Calculated properties

- SrMgO4 (No. 5), +1% biaxial strain in the (100) plane: HSE06+BSE exciton binding energy (lowest direct state) 2.263 eV, E_opt (first bright exciton) 4.658 eV, lowest photon energy hν with α ≥ 10 μm⁻¹ 4.588 eV, reflectance R at λ = 589 nm 9.003 %, refractive index n (λ = 589 nm) 1.857
- CsZnF3 (Pm-3m): MACE-MPA-0 (machine-learned potential) G_VRH 30.41 GPa, VRH Young's modulus 78.09 GPa, maximum zone-centre vibrational frequency of the computational cell 371.6 1/cm, Voigt-Reuss-Hill Poisson ratio ν_VRH 0.284, polycrystalline P-wave velocity 4.335 km/s, transverse wave speed c_T in a polycrystalline solid 2.382 km/s